First-principles data

crystal  space group  functional  remark  result
ZrFr2S3  Cmcm, no. 63  r²SCAN+rVV10 shifted to the HSE06 gap  -  static refractive index n(0) 2.13; high-frequency dielectric constant 4.54; refractive index n (λ = 589 nm) 2.26; double refraction at long wavelengths 0.109; birefringence at 589 nm 0.204; Abbe number 8.7
LiK5O2S  P4/mmm, no. 123  HSE06  -  calculated minimum direct band gap 2.54 eV; calculated fundamental gap including spin–orbit effects 2.51 eV
VSnBr4  P2/m, no. 10  r²SCAN+U+rVV10  -  V spin moment magnitude (with SOC) 2.61 Bohr magnetons; total spin mag. moment incl. SO coupling 3.00 μB per formula unit
Cu2GeO3  Cc  r²SCAN+SOC  The undoped crystal's own electrons and holes change the coefficient by 10 μV/K or more up to 10¹⁸ per cm³ at 300 K, up to 10²⁰ at 600 K and up to 10²¹ at 900 K, and the second set's often at heavier doping and lower temperature too. Those values, of which some even have their sign reversed, hang on the gap, and on giving electrons and holes the same relaxation time. r2SCAN usually makes a gap too narrow. HSE06 gives these bands a gap of 1.53 eV  intrinsic conductivity normalised by the scattering time τ along the axis of highest σ at room temperature 0.012 ×10¹⁸ per Ω m s; intrinsic conductivity normalised by the scattering time τ along the axis of highest σ at 600 K 0.66 ×10¹⁸ per Ω m s; intrinsic conductivity normalised by the scattering time τ along the axis of highest σ at 900 K 3.1 ×10¹⁸ per Ω m s; second-largest principal value of intrinsic σ/τ at room temperature 0.0073 ×10¹⁸ per Ω m s; second-largest principal value of intrinsic σ/τ at 600 K 0.42 ×10¹⁸ per Ω m s; second-largest principal value of intrinsic σ/τ at 900 K 2.1 ×10¹⁸ per Ω m s
VNaK3Br6  R-3m, no. 166  HSE06  -  calculated minimum direct band gap 3.85 eV
alpha-ZrBa2F8  -  HSE06  -  calculated minimum direct band gap 8.47 eV; calculated fundamental gap including spin–orbit effects 8.46 eV
Nb3Sb4Te3  Im-3m, no. 229  r²SCAN  -  modulus of rigidity 31 GPa; modulus of elasticity 83 GPa
indium(III) arsenate  I41/a, no. 88  r²SCAN shifted to the HSE06 gap  -  static refractive index n(0) 1.96; high-frequency dielectric constant 3.83; refractive index n (λ = 589 nm) 2.00; double refraction at long wavelengths 0.033; birefringence at 589 nm 0.034; Abbe number 32
Al9Zn4Sc11  Cmmm, no. 65  r²SCAN  -  volume magnetization μ0M 0.007 T; DOS spin polarization at EF 4 %
RbCdCrBr6  P312  r²SCAN+U+rVV10  -  average electron effective mass 8.50 m_e
Co2Pd2GeSi  P4mm  WC  -  net spin moment 0.22 μ_B/atom
Sn4PdRh3Ca2  P-4m2, no. 115  r²SCAN  -  avg. Bader charge (Ca) 1.46 e; avg. Bader charge (Rh) -1.06 e; avg. Bader charge (Pd) -0.73 e; avg. Bader charge (Sn) 0.25 e